DFT results

According to DFT-r2SCAN, orthorhombic Al1 Ga4 La2 Lu1 O12 [Ibca] has a cell volume of 1926 Å³ and a number of atoms in the cell of 160.
According to rev-vdW-DF2, cubic Mo [Im3̄m] has a cell volume of 31.47 Å³ and a number of atoms in the cell of 2.
According to DFT-r2SCAN, monoclinic Co2 Ga5 Ti2 Zr2 [P2/m] has a cell volume of 176.4 Å³ and a number of atoms in the cell of 11.
According to r²SCAN+rVV10, Zr2As2Te [P-3m1] has a cell volume of 1865 Å³, a number of formula units Z of 16 and a volume per atom of 23.31 Å³.